compound & symmetry & system & functional & remark & result & experiment \\
\hline
KEuO₂ & #194 & - & r²SCAN & - & hull distance 5 meV per atom; cohesion energy 4.73 eV atom⁻¹; ρ 5.49 g/cm³ & KEuO2 (α-NaFeO2 type, R-3m): density = 5.47 g/cm³ (powder, directly measured, not X-ray density) \\
Fe₁₇Ti₇O₃₂ & #1 & - & r2SCAN+U & - & E_form -2.2 eV atom⁻¹ & - \\
CsGaSbH & #156 & - & r2SCAN+rVV10 & - & n-type DOS effective mass 0.13 m0; N_C (300 K) 1.2e+18 per cm³; energy separation between the two lowest conduction bands 2.01 eV; hole effective mass m_h* 0.41 m0; hole DOS effective mass 1.4 m0; effective DOS N_v (T = 300 K) 4e+19 per cm³ & - \\
HoPtAs & #194 & - & rev-vdW-DF2 & - & atomic volume 20 Å3/atom & - \\
Al3InAs4 & P-43m & at 1.5 GPa & r²SCAN & - & atomic volume 24 Å3/atom & - \\
Sc₃TiRu₄ & #123 & - & r²SCAN & - & average Sc Bader charge 1.47 e; average Ti Bader charge 1.42 e; average Ru Bader charge -1.46 e & - \\
CuInZrSe₃ & #63 & Nb substitutional on Zr & r2SCAN with HSE06 band edges & - & E(0/+1) - E_VBM 0.24 eV; E_CBM - E(0/+1) 0.54 eV & - \\
AsSe & #194 & at p = 4.5 GPa & HSE06+D3(BJ) & - & mean Fermi velocity ⟨v_F⟩ 6.513 10⁵ m/s & - \\
GdRu₄Sn₆(100) & #121 & slab thickness = 10.2 Å & HSE06 & - & vacuum work function 4.2 eV & - \\
antiperovskite Ce₃AlN & - & - & r²SCAN & - & ε_2 at 3 eV excluding the intraband (Drude) term 8.8; ε_2 at 5 eV excluding the intraband (Drude) term 8.3 & - \\
L21 Ni₂MnSb & - & - & r²SCAN & - & average Ni Bader charge -0.33 e; average Mn Bader charge 0.73 e; average Sb Bader charge -0.07 e & - \\
O as an interstitial at the interface of Er3Si5(0001) on Si(111) & - & 1.3×10¹⁴ per cm² & HSE06 & another sort of site lies lower; an idealized interface; the same calculation in r2SCAN failed its lab check & n-type Schottky barrier height 0.27 eV; valence-band Schottky barrier 0.88 eV & - \\
GaN (000-1) covered by Sm & - & - & r2SCAN with HSE06 band edges & this method failed its lab check; 4f levels left out & n-type Schottky barrier height 0.38 eV; p-type Schottky barrier height 2.77 eV & - \\
InAl₆BN₈ & #156 & - & HSE06 & - & calculated band gap E_g 2.6 eV & - \\
Ti₄SiAsN₂ & #187 & - & r²SCAN & - & NN Ti–N separation 2.11 Å; NN Ti–As separation 2.58 Å; NN Ti–Si separation 2.66 Å & - \\
ordered ZnSe₀.₈S₀.₂ & #160 & - & r2SCAN+rVV10 & - & E_form -0.8 eV atom⁻¹ & - \\
TlFeSe₂ & #12 & - & r²SCAN & - & average iron spin moment with its induced spin polarisation included 3.96 μ_B & - \\
MgMn₂C & #194 & - & r²SCAN & - & reflectivity (450 nm) 44 %; reflectivity (550 nm) 45 %; reflectivity (633 nm) 51 %; reflectivity (650 nm) 51 % & - \\
Sr₂IrIn₈(001) & #123 & top layer 2 In, then SrIn & r²SCAN & - & vacuum work function 4.0 eV & - \\
Sr₂CaO₃ & #164 & - & r2SCAN shifted to the HSE06 gap & - & long-wavelength index of refraction 1.83; ion-clamped dielectric constant 3.33; real part of the complex refractive index at 589 nm 1.86; zero-frequency electronic birefringence Δn(0) 0.000; birefringence at 589 nm 0.000; Abbe value 38 & - \\
BaPb₂Ti₂O₇ & #155 & - & r²SCAN & - & electron effective mass 1.70 m0 & - \\
Sc₃ZrRh₄ & #166 & - & r²SCAN & - & free-carrier plasma frequency 4.88 eV; root-mean-square Fermi velocity 4.84 ×10⁵ m/s; product of electrical resistivity ρ and carrier mean free path λ 11.1 ×10⁻¹⁶ Ω m²; ω_p,min 4.82 eV; maximum Drude plasma frequency 4.91 eV; ρλ along the most favorable axis 11.0 ×10⁻¹⁶ Ω m² & - \\
KYGeS₄ & #4 & - & r2SCAN+rVV10 and r2SCAN & - & maximum thickness-shear electromechanical coupling coefficient k² 1.0 %; highest e_31,f under substrate clamping 0.17 C/m2; largest piezoelectric energy harvesting (PEH) figure of merit 0.36 GPa & - \\
YTa₂N₄ & #62 & - & r²SCAN & - & ρ 10.26 g/cm³; decomposition energy (negative if stable) 75 meV per atom; cohesion energy 7.09 eV atom⁻¹; Fermi-level density of states 0.28 per eV per atom & - \\
Ag2Ta2O3F6 & P212121 & - & r²SCAN & - & NN Ta–O separation 1.89 Å; NN Ta–F separation 1.94 Å; NN Ag–F separation 2.35 Å & - \\
La₄Cu₂ZnMoO₁₂ & #12 & - & HSE06 & - & calculated band gap E_g 3.4 eV & - \\
In₂Al₅As₄Bi₃ & #160 & ε = +1.6% along [1-100], all other strain components zero & MACE-MPA-0 (machine-learned potential) & without LO-TO splitting & top zone-centre optical mode 332 1/cm & - \\
CaVO3 & Pnma & - & derived from displacements and Berry phases for the dielectric response (r2SCAN+U) & - & mean polar phonon frequency 216 1/cm & - \\
ScGa2AlO6 & C2/c & - & r²SCAN & - & calculated band gap E_g 3.9 eV & - \\
K₂MnI₂Cl₂ & #12 & - & HSE06 & - & calculated direct band gap 4.67 eV; calculated band gap with SOC 4.40 eV & - \\
Fe₂Si & #164 & (0001) plane strained biaxially by +1% & PBEsol+DMFT & - & largest long-lived d-shell local moment in the paramagnetic state 2.313 μ_B; largest instantaneous d-shell magnetic moment 2.581 μ_B & - \\
Ti₀.₇₅Hf₀.₂₅O₂ & #61 & random alloy & r²SCAN & - & E_mix 15.7 meV per atom; regular-solution interaction parameter 0.252 eV per shared site; ρ 5.51 g/cm³; volume in excess of the Vegard's law prediction 0.3 % & - \\